Computed values

With rVV10, we obtain for ordered ScSBr0.5I0.5 (Pmm2) a hole effective mass (harmonic mean over directions) of 0.454 m_0, a GH of 19.96 GPa, a Young's modulus (Voigt–Reuss–Hill average) of 48.45 GPa and a Poisson's ratio from the Hill-averaged bulk and shear moduli of 0.214. With OFR2, we obtain for ordered Rb0.5Na0.5MgAs (P4mm) (remark: doubtful) a hole effective mass (harmonic mean over directions) of 0.646 m_0. Calculations on K2Li2HfS4 (C2/m) with MGGAC (remark: doubtful) yield a hole effective mass (harmonic mean over directions) of 0.847 m_0. With DFT-PBEsol, we obtain for CdZnAl3InO8 (Cm) (remark: doubtful) a hole effective mass (harmonic mean over directions) of 1.515 m_0. With rVV10, we obtain for C10H4N2S2 (P-1) (+0.5% biaxial strain in the (010) plane) a hole effective mass (harmonic mean over directions) of 1.756 m_0, an E(ε) − E(0) of 0.038 meV/atom and an average in-plane normal stress (+ tensile, − compressive) of 0.099 GPa. With r2SCAN+D3(BJ)-ATM, we obtain for Fr2NbSeI5 (I4mm) a hole effective mass (harmonic mean over directions) of 0.873 m_0. With TM, we obtain for ordered AlP0.25As0.5Sb0.25 (I-4) a hole effective mass (harmonic mean over directions) of 0.281 m_0. With rVV10, we obtain for Mg3ZnCd2Cl6 (C2/m) a hole effective mass (harmonic mean over directions) of 0.315 m_0. With DFT-r2SCAN, we obtain for KCaYF6 (P-6) a hole effective mass (harmonic mean over directions) of 5.871 m_0, a GH of 40.57 GPa, a Young's modulus (Voigt–Reuss–Hill average) of 104.5 GPa, a Poisson's ratio from the Hill-averaged bulk and shear moduli of 0.287 and a vL (polycrystal) of 5.862 km/s. Calculations on Tl4MnSnF12 (R-3m) (+0.5% biaxial strain in the (0001) plane) with DFT-PBEsol yield a hole effective mass (harmonic mean over directions) of 2.473 m_0, a largest single-site spin moment (m_max) of 2.679 μB, an E(ε) − E(0) of -0.054 meV/atom and an average in-plane normal stress (+ tensile, − compressive) of 0.135 GPa. Calculations on AgGaSnS4 (I-4) with mBEEF yield a hole effective mass (harmonic mean over directions) of 1.999 m_0. Calculations on Ra2SH2 (I4/mmm) with DFT-r2SCAN yield a hole effective mass (harmonic mean over directions) of 1.678 m_0 and a 50th-percentile optical transition energy of 6.551 eV.